First-principles data

* YRuIn (space group P2₁/m): DFT-r2SCAN unit cell volume 379.4 Å³, number of atoms in the cell 18, volume per atom 21.08 Å³
* MgHg₂Cd₂S₅ (space group Imm2): DFT (LDA) unit cell volume 478.5 Å³, number of formula units Z 2
* YGeBi (space group Cmcm): r2SCAN+rVV10 unit cell volume 303.6 Å³, number of formula units Z 4
* ZrSe₂ (space group R3m): rVV10 unit cell volume (hexagonal axes) 233.5 Å³, number of atoms in the cell 9
* ordered NbAs₀.₂₅P₀.₇₅ (space group C2): DFT-r2SCAN unit cell volume 261.3 Å³, number of atoms in the cell 16
* Mg3Pd4In2 (space group P-3m1): DFT (LDA) unit cell volume 145.0 Å³, number of formula units Z 1
* Ag₂CuAsO₄ (space group P1): r2SCAN+rVV10 unit cell volume (Z = 1) 105.4 Å³
* ZrMnRhGe (space group F-43m): DFT-PBEsol unit cell volume (Z = 4) 229.5 Å³